HSE06 predicts that FeAlGe (P4/nmm) has a lowest q = 0 optical phonon frequency ν_opt (minus sign if imaginary) of 152.0 cm⁻¹. r²SCAN gives Rb2SrOsO6 (Fm-3m) a lowest q = 0 optical phonon frequency ν_opt (minus sign if imaginary) of 90.16 cm⁻¹, an average high-frequency dielectric constant of 3.912, a static refractive index n(0) averaged over directions of 1.978 and an optical birefringence (extraordinary minus ordinary) of 0.000. PBEsol predicts that Fr2AuCl5 (P4/mmm) has a lowest q = 0 optical phonon frequency ν_opt (minus sign if imaginary) of 35.94 cm⁻¹. PBEsol gives Ba2ZrSnO6 (Fm-3m) (remark: doubtful: two programs disagree under PBEsol) a lowest q = 0 optical phonon frequency ν_opt (minus sign if imaginary) of 34.99 cm⁻¹. SevenNet-l3i5 (machine-learned potential) gives Ca6Ge2O (Fm-3m) (on the lattice of Ca6Sn2O) a lowest q = 0 optical phonon frequency ν_opt (minus sign if imaginary) of -84.12 cm⁻¹. PET-OMat-S (machine-learned potential) gives Au3In2Sn (R32) a lowest q = 0 optical phonon frequency ν_opt (minus sign if imaginary) of 28.28 cm⁻¹. HSEsol predicts that ThCr2Si2-type LaNi2As2 (+1.5% biaxial strain in the (001) plane) has a lowest q = 0 optical phonon frequency ν_opt (minus sign if imaginary) of 20.57 cm⁻¹. r²SCAN gives delafossite AgInO2 (R-3m) (+2% uniaxial strain along [11-20]) a lowest q = 0 optical phonon frequency ν_opt (minus sign if imaginary) of 82.10 cm⁻¹. LDA gives TiTaNb2 (Fm-3m) a lowest q = 0 optical phonon frequency ν_opt (minus sign if imaginary) of 137.4 cm⁻¹. PET-OMat-S (machine-learned potential) gives Ga3AlN3Sb (P3m1) a lowest q = 0 optical phonon frequency ν_opt (minus sign if imaginary) of 26.09 cm⁻¹. PBEsol gives Ti3MoNi2 (P4/mmm) a lowest q = 0 optical phonon frequency ν_opt (minus sign if imaginary) of 86.77 cm⁻¹. r²SCAN predicts that scheelite CaWO4 has a lowest q = 0 optical phonon frequency ν_opt (minus sign if imaginary) of 84.73 cm⁻¹. LDA predicts that PbZn2HgSe2Te2 (Cm) has a lowest q = 0 optical phonon frequency ν_opt (minus sign if imaginary) of 22.41 cm⁻¹. PBEsol gives AuAg2 (C2/m) (-2.25% biaxial strain in the (001) plane) a lowest q = 0 optical phonon frequency ν_opt (minus sign if imaginary) of 50.79 cm⁻¹. HSE06 predicts that Zr4Ta3TiGe4 (I-42m) has a lowest q = 0 optical phonon frequency ν_opt (minus sign if imaginary) of 73.06 cm⁻¹. HSE06 predicts that Cd2BiSbO6 (R-3) has a lowest q = 0 optical phonon frequency ν_opt (minus sign if imaginary) of 66.39 cm⁻¹.